r2SCAN meta-GGA run on tetragonal Bi2ZnTiO6 in I4mm finished: density-of-states mass of conduction electrons = 0.36 m_0, effective density of states in the conduction band at room temperature = 5.3e+18 cm^-3, ΔE to next CB = 0.50 eV, hole effective mass = 2.1 m_0, hole DOS effective mass = 4.0 m_0, effective density of states in the valence band at room temperature = 2e+20 cm^-3
r2SCAN+rVV10 run on CaPdBi2 in Cmcm finished: R at λ = 450 nm = 49 %, R at λ = 550 nm = 48 %, R at λ = 633 nm = 54 %, R at λ = 650 nm = 56 %